First-principles data

formula & symmetry & theory & remark & result & experimental value \\
\hline
Ta6Nb5W & Immm, No. 71 & r²SCAN & - & energy above hull 14 meV/atom; cohesive energy 7.33 eV/atom; states at Fermi level 1.22 per eV per atom; unenhanced Sommerfeld coefficient 34.6 mJ/(mol K²); density 13.47 g/cm³; formation energy with spin-orbit coupling -0.012 eV/atom & - \\
GaTiSbO6 & P42nm, No. 102 & r2SCAN+U, quasi-harmonic to first order, at constant pressure, with the electrons' part, if any & - & heat capacity at constant pressure at 300 K by r2SCAN+U 164.7 J/(mol K) & - \\
amorphous Ge33S31Te29Se7 & - & r2SCAN+rVV10 & a learned potential made the glass & vibrational entropy at 300 K 4.62 k_B per atom; zero-point energy 31.4 meV/atom & - \\
lithium peroxide (Li2O2) & Pnma, No. 62 & r²SCAN & - & vibrational entropy (50 K) 1.2 J/(mol K); vibrational entropy (100 K) 8.4 J/(mol K); vibrational entropy (200 K) 34.4 J/(mol K); vibrational entropy (298 K) 60.0 J/(mol K); vibrational entropy (600 K) 118.8 J/(mol K); vibrational entropy (1000 K) 166.8 J/(mol K) & Li2O2 (P63/mmc): standard entropy = 13.5 cal/(mol K) (298 K) \\
NbRh2Zn & I4/mmm, No. 139 & PBEsol+DMFT & - & electronic heat capacity coefficient γ 3.692 mJ/(mol K²) & - \\
Ba2Pt5Ag5 & Pmmm, No. 47 & r²SCAN & - & energy above hull 28 meV/atom; cohesive energy 4.33 eV/atom; states at Fermi level 0.30 per eV per atom; unenhanced Sommerfeld coefficient 8.4 mJ/(mol K²); density 12.06 g/cm³; formation energy with spin-orbit coupling -0.401 eV/atom & - \\
In3Ga9Sn2 & Immm, No. 71 & r²SCAN & - & energy above hull 114 meV/atom; cohesive energy 2.69 eV/atom; states at Fermi level 0.37 per eV per atom; unenhanced Sommerfeld coefficient 12.0 mJ/(mol K²); density 6.60 g/cm³; formation energy with spin-orbit coupling 0.116 eV/atom & - \\
FeAl3Si2 & Pbcn, No. 60 & r²SCAN & - & volume at 300 K 14.40 Å³/atom; density at 300 K 3.71 g/cm³; static bulk modulus 126 GPa; bulk modulus at 0 K 122 GPa; bulk modulus at 300 K 120 GPa; heat capacity at constant pressure at 300 K 132.0 J/(mol K) & - \\
InZrF5 & P21/c, No. 14 & r²SCAN & - & isochoric heat capacity (50 K) 44.8 J/(mol K); isochoric heat capacity (100 K) 83.3 J/(mol K); isochoric heat capacity (200 K) 130.9 J/(mol K); isochoric heat capacity (298 K) 151.2 J/(mol K); isochoric heat capacity (600 K) 168.0 J/(mol K); isochoric heat capacity (1000 K) 172.2 J/(mol K) & - \\
SrCa & P4/nmm, No. 129 & r²SCAN & - & energy above hull 23 meV/atom; cohesive energy 1.92 eV/atom; states at Fermi level 0.88 per eV per atom; unenhanced Sommerfeld coefficient 4.14 mJ/(mol K²); density 2.13 g/cm³ & - \\
Pr7Ni8AlBi8 & F-43m & r2SCAN, harmonic, at constant volume & - & harmonic heat capacity at 298 K by r2SCAN 581 J/(mol K) & - \\
NiCo5Ge3 & P63/mcm, No. 193 & PBEsol+DMFT & - & electronic heat capacity coefficient γ 45.990 mJ/(mol K²) & - \\